Computed values

Crystal	Symmetry	Case	Method	Remark	Result
NdRbO2	R-3m	free holes	r2SCAN with spin–orbit coupling	-	S at carrier concentration 1e+18 cm⁻³ and T = 600 K 885 μV K⁻¹; S at carrier concentration 1e+19 cm⁻³ and T = 600 K 687 μV K⁻¹; S at carrier concentration 1e+20 cm⁻³ and T = 600 K 489 μV K⁻¹; S at carrier concentration 1e+21 cm⁻³ and T = 600 K 292 μV K⁻¹
orthorhombic germanium(II) sulfide	Pnma	mobile electrons	HSE06 with spin–orbit coupling	-	S at carrier concentration 1e+18 cm⁻³ and T = 600 K -661 μV K⁻¹; S at carrier concentration 1e+19 cm⁻³ and T = 600 K -463 μV K⁻¹; S at carrier concentration 1e+20 cm⁻³ and T = 600 K -268 μV K⁻¹; S at carrier concentration 1e+21 cm⁻³ and T = 600 K -93 μV K⁻¹
norsethite barium magnesium carbonate	R-3c	mobile electrons	HSE06 with spin–orbit coupling	-	S at carrier concentration 1e+18 cm⁻³ and T = 600 K -608 μV K⁻¹; S at carrier concentration 1e+19 cm⁻³ and T = 600 K -411 μV K⁻¹; S at carrier concentration 1e+20 cm⁻³ and T = 600 K -226 μV K⁻¹; S at carrier concentration 1e+21 cm⁻³ and T = 600 K -82 μV K⁻¹
filled skutterudite Fe4CeP12	Im-3	free holes	r2SCAN with spin–orbit coupling	The undoped crystal's own electrons and holes change the coefficient by 10 μV/K or more up to 10¹⁹ per cm³ at 600 K and up to 10²⁰ at 900 K, and the second set's often at heavier doping and lower temperature too. Those values hang on the gap, and on giving electrons and holes the same relaxation time. r2SCAN usually makes a gap too narrow	S at carrier concentration 1e+18 cm⁻³ and T = 600 K 423 μV K⁻¹; S at carrier concentration 1e+19 cm⁻³ and T = 600 K 381 μV K⁻¹; S at carrier concentration 1e+20 cm⁻³ and T = 600 K 222 μV K⁻¹; S at carrier concentration 1e+21 cm⁻³ and T = 600 K 69 μV K⁻¹
CdCuAgSiTe4	I-4	free holes	r2SCAN with spin–orbit coupling	The undoped crystal's own electrons and holes change the coefficient by 10 μV/K or more up to 10¹⁸ per cm³ at 600 K and up to 10¹⁹ at 900 K, and the second set's often at heavier doping and lower temperature too. Those values, of which some even have their sign reversed, hang on the gap, and on giving electrons and holes the same relaxation time. r2SCAN usually makes a gap too narrow. HSE06 gives these bands a gap of 0.96 eV	S at carrier concentration 1e+18 cm⁻³ and T = 600 K 505 μV K⁻¹; S at carrier concentration 1e+19 cm⁻³ and T = 600 K 355 μV K⁻¹; S at carrier concentration 1e+20 cm⁻³ and T = 600 K 177 μV K⁻¹; S at carrier concentration 1e+21 cm⁻³ and T = 600 K 76 μV K⁻¹
AlNi2Zr2Sb	I-42d	mobile electrons	r2SCAN with spin–orbit coupling	The undoped crystal's own electrons and holes change the coefficient by 10 μV/K or more up to 10¹⁸ per cm³ at 600 K and up to 10¹⁹ at 900 K, and the second set's often at heavier doping and lower temperature too. Those values hang on the gap, and on giving electrons and holes the same relaxation time. HSE06 gives these bands a gap of 0.71 eV	S at carrier concentration 1e+18 cm⁻³ and T = 600 K -565 μV K⁻¹; S at carrier concentration 1e+19 cm⁻³ and T = 600 K -462 μV K⁻¹; S at carrier concentration 1e+20 cm⁻³ and T = 600 K -268 μV K⁻¹; S at carrier concentration 1e+21 cm⁻³ and T = 600 K -98 μV K⁻¹
SnAu2SrS4	I222	mobile electrons	HSE06 with spin–orbit coupling	-	S at carrier concentration 1e+18 cm⁻³ and T = 600 K -468 μV K⁻¹; S at carrier concentration 1e+19 cm⁻³ and T = 600 K -273 μV K⁻¹; S at carrier concentration 1e+20 cm⁻³ and T = 600 K -107 μV K⁻¹; S at carrier concentration 1e+21 cm⁻³ and T = 600 K -47 μV K⁻¹
ZnNa2S2	Ibam	free holes	HSE06 with spin–orbit coupling	-	S at carrier concentration 1e+18 cm⁻³ and T = 600 K 730 μV K⁻¹; S at carrier concentration 1e+19 cm⁻³ and T = 600 K 531 μV K⁻¹; S at carrier concentration 1e+20 cm⁻³ and T = 600 K 336 μV K⁻¹; S at carrier concentration 1e+21 cm⁻³ and T = 600 K 157 μV K⁻¹
Sr3SiO	Imma	mobile electrons	r2SCAN with spin–orbit coupling	The undoped crystal's own electrons and holes change the coefficient by 10 μV/K or more up to 10¹⁸ per cm³ at 600 K and up to 10¹⁹ at 900 K, and the second set's often at heavier doping and lower temperature too. Those values hang on the gap, and on giving electrons and holes the same relaxation time. r2SCAN usually makes a gap too narrow. HSE06 gives these bands a gap of 0.58 eV	S at carrier concentration 1e+18 cm⁻³ and T = 600 K -307 μV K⁻¹; S at carrier concentration 1e+19 cm⁻³ and T = 600 K -274 μV K⁻¹; S at carrier concentration 1e+20 cm⁻³ and T = 600 K -119 μV K⁻¹
GeTe2O6	P21/c	mobile electrons	r2SCAN with spin–orbit coupling	-	S at carrier concentration 1e+18 cm⁻³ and T = 600 K -753 μV K⁻¹; S at carrier concentration 1e+19 cm⁻³ and T = 600 K -554 μV K⁻¹; S at carrier concentration 1e+20 cm⁻³ and T = 600 K -356 μV K⁻¹; S at carrier concentration 1e+21 cm⁻³ and T = 600 K -159 μV K⁻¹
MgMo2O7 (magnesium dimolybdate)	P21	free holes	HSE06 with spin–orbit coupling	The holes are so heavy that they may hop rather than move in bands, which the calculation assumes	S at carrier concentration 1e+18 cm⁻³ and T = 600 K 852 μV K⁻¹; S at carrier concentration 1e+19 cm⁻³ and T = 600 K 654 μV K⁻¹; S at carrier concentration 1e+20 cm⁻³ and T = 600 K 455 μV K⁻¹; S at carrier concentration 1e+21 cm⁻³ and T = 600 K 255 μV K⁻¹
Ca5(PO4)3F (pentacalcium fluoride triphosphate)	P63/m	free holes	HSE06 with spin–orbit coupling	The holes are so heavy that they may hop rather than move in bands, which the calculation assumes	S at carrier concentration 1e+18 cm⁻³ and T = 600 K 810 μV K⁻¹; S at carrier concentration 1e+19 cm⁻³ and T = 600 K 612 μV K⁻¹; S at carrier concentration 1e+20 cm⁻³ and T = 600 K 414 μV K⁻¹; S at carrier concentration 1e+21 cm⁻³ and T = 600 K 219 μV K⁻¹
InLaPO	R-3m	free holes	r2SCAN with spin–orbit coupling	-	S at carrier concentration 1e+18 cm⁻³ and T = 600 K 677 μV K⁻¹; S at carrier concentration 1e+19 cm⁻³ and T = 600 K 479 μV K⁻¹; S at carrier concentration 1e+20 cm⁻³ and T = 600 K 282 μV K⁻¹; S at carrier concentration 1e+21 cm⁻³ and T = 600 K 104 μV K⁻¹
rhombohedral C3S	R3m	mobile electrons	r2SCAN with spin–orbit coupling	-	S at carrier concentration 1e+18 cm⁻³ and T = 600 K -502 μV K⁻¹; S at carrier concentration 1e+19 cm⁻³ and T = 600 K -306 μV K⁻¹; S at carrier concentration 1e+20 cm⁻³ and T = 600 K -131 μV K⁻¹
Cu2O3 (dicopper trioxide)	Fdd2	mobile electrons	r2SCAN with spin–orbit coupling	The undoped crystal's own electrons and holes change the coefficient by 10 μV/K or more up to 10¹⁸ per cm³ at 300 K, up to 10²⁰ at 600 K and up to 10²⁰ at 900 K, and the second set's often at heavier doping and lower temperature too. Those values hang on the gap, and on giving electrons and holes the same relaxation time. r2SCAN usually makes a gap too narrow. HSE06 gives these bands a gap of 1.52 eV	S at carrier concentration 1e+18 cm⁻³ and T = 600 K -318 μV K⁻¹; S at carrier concentration 1e+19 cm⁻³ and T = 600 K -330 μV K⁻¹; S at carrier concentration 1e+20 cm⁻³ and T = 600 K -300 μV K⁻¹; S at carrier concentration 1e+21 cm⁻³ and T = 600 K -129 μV K⁻¹
AlSb (aluminium antimonide)	-	free holes	r2SCAN with spin–orbit coupling	-	S at carrier concentration 1e+18 cm⁻³ and T = 600 K 534 μV K⁻¹; S at carrier concentration 1e+19 cm⁻³ and T = 600 K 338 μV K⁻¹; S at carrier concentration 1e+20 cm⁻³ and T = 600 K 162 μV K⁻¹; S at carrier concentration 1e+21 cm⁻³ and T = 600 K 62 μV K⁻¹
Li2TeO3	C2/c	holes	r2SCAN with spin–orbit coupling	-	S at carrier concentration 1e+18 cm⁻³ and T = 600 K 763 μV K⁻¹; S at carrier concentration 1e+19 cm⁻³ and T = 600 K 565 μV K⁻¹; S at carrier concentration 1e+20 cm⁻³ and T = 600 K 367 μV K⁻¹; S at carrier concentration 1e+21 cm⁻³ and T = 600 K 172 μV K⁻¹
La5AgS8	I-4	electrons	r2SCAN with spin–orbit coupling	-	S at carrier concentration 1e+18 cm⁻³ and T = 600 K -579 μV K⁻¹; S at carrier concentration 1e+19 cm⁻³ and T = 600 K -382 μV K⁻¹; S at carrier concentration 1e+20 cm⁻³ and T = 600 K -197 μV K⁻¹; S at carrier concentration 1e+21 cm⁻³ and T = 600 K -81 μV K⁻¹
La6Al2GeS14	P3	electrons	HSE06 with spin–orbit coupling	-	S at carrier concentration 1e+18 cm⁻³ and T = 600 K -663 μV K⁻¹; S at carrier concentration 1e+19 cm⁻³ and T = 600 K -465 μV K⁻¹; S at carrier concentration 1e+20 cm⁻³ and T = 600 K -272 μV K⁻¹; S at carrier concentration 1e+21 cm⁻³ and T = 600 K -93 μV K⁻¹
rhombohedral strontium monouranate	-	mobile electrons	r2SCAN with spin–orbit coupling	The electrons are so heavy that they may hop rather than move in bands, which the calculation assumes	S at carrier concentration 1e+18 cm⁻³ and T = 600 K -858 μV K⁻¹; S at carrier concentration 1e+19 cm⁻³ and T = 600 K -659 μV K⁻¹; S at carrier concentration 1e+20 cm⁻³ and T = 600 K -461 μV K⁻¹; S at carrier concentration 1e+21 cm⁻³ and T = 600 K -261 μV K⁻¹
NASICON-type BaTi4P6O24	-	free holes	r2SCAN with spin–orbit coupling	The holes are so heavy that they may hop rather than move in bands, which the calculation assumes	S at carrier concentration 1e+18 cm⁻³ and T = 600 K 826 μV K⁻¹; S at carrier concentration 1e+19 cm⁻³ and T = 600 K 628 μV K⁻¹; S at carrier concentration 1e+20 cm⁻³ and T = 600 K 429 μV K⁻¹; S at carrier concentration 1e+21 cm⁻³ and T = 600 K 230 μV K⁻¹
orthorhombic-I hafnium dioxide	Pbca	mobile electrons	r2SCAN with spin–orbit coupling	-	S at carrier concentration 1e+18 cm⁻³ and T = 600 K -723 μV K⁻¹; S at carrier concentration 1e+19 cm⁻³ and T = 600 K -525 μV K⁻¹; S at carrier concentration 1e+20 cm⁻³ and T = 600 K -327 μV K⁻¹; S at carrier concentration 1e+21 cm⁻³ and T = 600 K -139 μV K⁻¹
Sr3Se2S	Immm	free holes	r2SCAN with spin–orbit coupling	-	S at carrier concentration 1e+18 cm⁻³ and T = 600 K 611 μV K⁻¹; S at carrier concentration 1e+19 cm⁻³ and T = 600 K 414 μV K⁻¹; S at carrier concentration 1e+20 cm⁻³ and T = 600 K 226 μV K⁻¹; S at carrier concentration 1e+21 cm⁻³ and T = 600 K 92 μV K⁻¹
Sr3(AsO4)2 (strontium orthoarsenate)	R-3m	mobile electrons	HSE06 with spin–orbit coupling	-	S at carrier concentration 1e+18 cm⁻³ and T = 600 K -468 μV K⁻¹; S at carrier concentration 1e+19 cm⁻³ and T = 600 K -273 μV K⁻¹; S at carrier concentration 1e+20 cm⁻³ and T = 600 K -106 μV K⁻¹
SiSe2 (silicon(IV) selenide)	I4/mcm	free holes	HSE06 with spin–orbit coupling	-	S at carrier concentration 1e+18 cm⁻³ and T = 600 K 641 μV K⁻¹; S at carrier concentration 1e+19 cm⁻³ and T = 600 K 443 μV K⁻¹; S at carrier concentration 1e+20 cm⁻³ and T = 600 K 251 μV K⁻¹; S at carrier concentration 1e+21 cm⁻³ and T = 600 K 100 μV K⁻¹
SrTe2	I4/mcm	free holes	HSE06 with spin–orbit coupling	-	S at carrier concentration 1e+18 cm⁻³ and T = 600 K 482 μV K⁻¹; S at carrier concentration 1e+19 cm⁻³ and T = 600 K 288 μV K⁻¹; S at carrier concentration 1e+20 cm⁻³ and T = 600 K 119 μV K⁻¹
Sn2CaSrO6	Pmn21	mobile electrons	r2SCAN with spin–orbit coupling	-	S at carrier concentration 1e+18 cm⁻³ and T = 600 K -464 μV K⁻¹; S at carrier concentration 1e+19 cm⁻³ and T = 600 K -269 μV K⁻¹; S at carrier concentration 1e+20 cm⁻³ and T = 600 K -104 μV K⁻¹
C16H20FeN14S2	P-1	mobile electrons	r2SCAN with spin–orbit coupling	The electrons are so heavy that they may hop rather than move in bands, which the calculation assumes	S at carrier concentration 1e+18 cm⁻³ and T = 600 K -761 μV K⁻¹; S at carrier concentration 1e+19 cm⁻³ and T = 600 K -563 μV K⁻¹; S at carrier concentration 1e+20 cm⁻³ and T = 600 K -364 μV K⁻¹; S at carrier concentration 1e+21 cm⁻³ and T = 600 K -162 μV K⁻¹
Zn3MgS4	P-43m	mobile electrons	HSE06 with spin–orbit coupling	-	S at carrier concentration 1e+18 cm⁻³ and T = 600 K -388 μV K⁻¹; S at carrier concentration 1e+19 cm⁻³ and T = 600 K -200 μV K⁻¹; S at carrier concentration 1e+20 cm⁻³ and T = 600 K -64 μV K⁻¹
ZrPN3	C2/c	mobile electrons	r2SCAN with spin–orbit coupling	-	S at carrier concentration 1e+18 cm⁻³ and T = 600 K -670 μV K⁻¹; S at carrier concentration 1e+19 cm⁻³ and T = 600 K -472 μV K⁻¹; S at carrier concentration 1e+20 cm⁻³ and T = 600 K -276 μV K⁻¹; S at carrier concentration 1e+21 cm⁻³ and T = 600 K -93 μV K⁻¹
Nb2Se9	P-1	free holes	r2SCAN with spin–orbit coupling	The undoped crystal's own electrons and holes change the coefficient by 10 μV/K or more up to 10¹⁸ per cm³ at 600 K and up to 10¹⁹ at 900 K, and the second set's often at heavier doping and lower temperature too. Those values, of which some even have their sign reversed, hang on the gap, and on giving electrons and holes the same relaxation time. r2SCAN usually makes a gap too narrow. HSE06 gives these bands a gap of 1.48 eV	S at carrier concentration 1e+18 cm⁻³ and T = 600 K 692 μV K⁻¹; S at carrier concentration 1e+19 cm⁻³ and T = 600 K 546 μV K⁻¹; S at carrier concentration 1e+20 cm⁻³ and T = 600 K 348 μV K⁻¹; S at carrier concentration 1e+21 cm⁻³ and T = 600 K 152 μV K⁻¹
ZnCdTeSe	Cc	mobile electrons	r2SCAN with spin–orbit coupling	-	S at carrier concentration 1e+18 cm⁻³ and T = 600 K -300 μV K⁻¹; S at carrier concentration 1e+19 cm⁻³ and T = 600 K -129 μV K⁻¹